- Cs$_2$MgZn$_2$Se$_4$ (cesium magnesium zinc selenide) (space group C2/m, #12): r2SCAN+rVV10 conventional cell volume (18 atoms) 496.3 Å³
- VMo$_3$S$_2$Se$_6$ (space group Pm, #6): r2SCAN+D3(BJ) volume of the conventional unit cell 235.1 Å³, number of atoms in the cell 12
- V-Pd-Ni compound VPdNi (space group Imm2, #44): PET-OMat-S (machine-learned potential) cell volume (Z = 2) 77.93 Å³
- copper (Cu): DFT (r2SCAN) unit cell volume (4 atoms) 45.84 Å³
- TlZr$_2$TaO$_8$ (thallium zirconium tantalum oxide) (space group Cmmm, #65): DFT (r2SCAN) unit cell volume 309.8 Å³, number of formula units Z 2, volume per atom 12.91 Å³
- Hg$_4$SiGe$_3$ (space group Pmm2, #25): DFT (PBEsol) unit-cell volume 210.7 Å³, number of formula units Z 1
- Cr$_5$Al$_2$C$_3$ (chromium aluminum carbide) (space group R$\bar{3}$m, #166): SevenNet-l3i5 (machine-learned potential) volume of the unit cell (hexagonal axes) 319.9 Å³, number of formula units Z 3
- hexagonal gallium monotelluride: DFT-LDA cell volume V (Z = 4) 229.8 Å³
- Mg-Al compound Mg$_8$Al (space group C2/m, #12): r2SCAN+rVV10 volume of the conventional unit cell (Z = 4) 777.6 Å³, volume per atom 21.60 Å³
- beta-Mg3As2 (space group P-3m1): DFT (PBE) cell volume 108.0 Å³, number of formula units Z 1
- Ta-Al-Ga compound Ta$_6$AlGa (space group Pm$\bar{3}$, #200): DFT (r2SCAN) unit-cell volume 138.1 Å³, number of formula units Z 1
- Pd$_2$HfGe$_2$ (palladium hafnium germanide) (space group I4/mmm, #139): hybrid DFT (HSE06) cell volume (Z = 2) 167.6 Å³
- Ti-Co-Al compound TiCoAl$_2$ (space group Cmmm, #65): PET-OMat-S (machine-learned potential) cell volume (8 atoms) 111.0 Å³, volume per atom 13.88 Å³
- AgIr3 (space group Pm-3m): DFT (PBEsol) unit-cell volume (Z = 1) 58.48 Å³, volume per atom 14.62 Å³
- La$_2$Ir$_3$AgGe$_4$ (lanthanum iridium silver germanide) (space group P$\bar{4}$m2, #115): DFT (r2SCAN) unit cell volume (10 atoms) 193.0 Å³
- Au$_2$SrSiSe$_4$ (space group I222, #23): DFT (PBEsol) volume of the unit cell 405.7 Å³, number of atoms in the cell 16